Simulation summary

At the PET-OMat-S (machine-learned potential) level, tetragonal MgZnO2 [I-42d] shows a unit cell volume of 197.0 Å³, a number of formula units Z of 4 and a volume per atom of 12.31 Å³.
At the r2SCAN level, Si2ON2 [Pbcn] shows a cell volume (20 atoms) of 237.8 Å³.